{"compound": "PbCrO4", "space_group": "Cmmm", "method": "MACE-MPA-0 (machine-learned potential)", "cell volume V [Å³]": 146.5, "number of atoms in the cell": 12, "volume per atom [Å³]": 12.21}
{"compound": "YCu4Al2", "space_group": "I4/mmm", "method": "PET-OMat-S (machine-learned potential)", "unit cell volume (Z = 2) [Å³]": 209.9}
{"compound": "TbNi3GaB", "space_group": "P6/mmm", "method": "r²SCAN", "unit cell volume [Å³]": 154.3, "number of formula units Z": 2}
{"compound": "V3C", "space_group": "Pnma", "method": "PET-OMat-S (machine-learned potential)", "cell volume V [Å³]": 176.0, "number of atoms in the cell": 16, "volume per atom [Å³]": 11.00}
{"compound": "Cu2CdSnTe4", "space_group": "I-42m", "method": "BEEF-vdW", "volume of the unit cell [Å³]": 513.1, "number of formula units Z": 2}
{"compound": "Rb3Sc2CrO6", "space_group": "C2/m", "method": "GGA-PBEsol", "volume of the conventional unit cell (24 atoms) [Å³]": 330.0}
{"compound": "LiCoGe", "space_group": "P-3m1", "method": "r²SCAN", "volume of the unit cell [Å³]": 71.88, "number of atoms in the cell": 6}
{"compound": "In3GaAl2P2As4", "space_group": "P1", "method": "GGA-PBEsol", "volume of the unit cell [Å³]": 292.8, "number of atoms in the cell": 12}
{"compound": "BaFe2S3", "space_group": "Cmcm", "method": "r²SCAN+rVV10", "unit cell volume [Å³]": 525.1, "number of atoms in the cell": 24}
{"compound": "LaMnSb2", "space_group": "P4/nmm", "method": "r²SCAN", "volume of the conventional unit cell [Å³]": 214.2, "number of atoms in the cell": 8, "volume per atom [Å³]": 26.78}
{"compound": "BiAlO3", "space_group": "I4/mcm", "method": "MACE-MPA-0 (machine-learned potential)", "cell volume (20 atoms) [Å³]": 222.6, "volume per atom [Å³]": 11.13}
{"compound": "platinum cobaltate", "space_group": "P63/mmc", "method": "r²SCAN", "unit cell volume [Å³]": 81.76, "number of formula units Z": 2, "volume per atom [Å³]": 10.22}
{"compound": "Ba3Ti2O7", "space_group": "Fmm2", "method": "PET-MAD-S 1.6 (machine-learned potential)", "volume of the unit cell [Å³]": 690.1, "number of atoms in the cell": 48}
{"compound": "C10H8Cl2F2N2Pt", "space_group": "P-1", "method": "rVV10", "volume of the conventional unit cell [Å³]": 290.6, "number of atoms in the cell": 25}
{"compound": "Sc3GeTe2", "space_group": "C2/c", "method": "r²SCAN", "volume of the conventional unit cell [Å³]": 576.8, "number of formula units Z": 4, "volume per atom [Å³]": 24.03}
{"compound": "WBO4", "space_group": "I41/amd", "method": "r²SCAN+U", "volume of the conventional unit cell [Å³]": 213.4, "number of formula units Z": 4}
{"compound": "GaAlAsN", "space_group": "Pmc21", "method": "PET-OMAD-S (machine-learned potential)", "unit cell volume (Z = 2) [Å³]": 127.4}
{"compound": "CsTlRuBr6", "space_group": "P4/nmm", "method": "PET-OMat-S (machine-learned potential)", "unit cell volume (18 atoms) [Å³]": 619.2}
{"compound": "Sr2MgGe2O7", "space_group": "P-421m", "method": "r²SCANh", "conventional cell volume [Å³]": 353.3, "number of formula units Z": 2}
{"compound": "TiMo3", "space_group": "Fm-3m", "method": "PET-OMat-S (machine-learned potential)", "volume of the conventional unit cell (16 atoms) [Å³]": 251.3, "volume per atom [Å³]": 15.70}
{"compound": "Ir2VO7", "space_group": "P4/nmm", "method": "r²SCAN+rVV10", "unit cell volume (Z = 2) [Å³]": 240.8, "volume per atom [Å³]": 12.04}
{"compound": "SrAu5", "space_group": "P6/mmm", "method": "BEEF-vdW", "cell volume V (6 atoms) [Å³]": 136.4}
{"compound": "AgAt", "space_group": "F-43m", "method": "r²SCAN+rVV10", "cell volume [Å³]": 300.3, "number of formula units Z": 4, "volume per atom [Å³]": 37.54}
{"compound": "Al5N4As", "space_group": "Imm2", "method": "PET-OMat-S (machine-learned potential)", "volume of the conventional unit cell (Z = 2) [Å³]": 247.2}
{"compound": "K2VCl3F", "space_group": "Immm", "method": "r²SCAN", "remark": "not the ground state", "unit cell volume (Z = 2) [Å³]": 327.7, "volume per atom [Å³]": 23.41}
{"compound": "Ca3Pd8Zn", "space_group": "R3m", "method": "r²SCAN", "volume of the unit cell (hexagonal axes) [Å³]": 654.1, "number of atoms in the cell": 36}
{"compound": "Mn2Ge", "space_group": "P63/mmc", "method": "HSE", "remark": "doubtful", "volume of the conventional unit cell [Å³]": 99.40, "number of formula units Z": 2, "volume per atom [Å³]": 16.57}
{"compound": "Cu2Hg2Se2IBr", "space_group": "P21", "method": "HSE06+D3", "cell volume [Å³]": 413.1, "number of formula units Z": 2, "volume per atom [Å³]": 25.82}
{"compound": "Cs2TaF4", "space_group": "Fmmm", "method": "r²SCAN+D3(BJ)", "unit-cell volume (Z = 4) [Å³]": 548.7}
{"compound": "Ir2CrAl", "space_group": "I4/mmm", "method": "r²SCAN", "unit-cell volume [Å³]": 109.1, "number of atoms in the cell": 8, "volume per atom [Å³]": 13.64}
{"compound": "CaIrO3-type Ga2O3", "space_group": "Cmcm", "method": "GGA-PBEsol", "cell volume V [Å³]": 185.4, "number of atoms in the cell": 20}
{"compound": "RbGe4Nb16Te16", "space_group": "C2/m", "method": "r²SCAN+rVV10", "conventional cell volume [Å³]": 2020, "number of atoms in the cell": 74}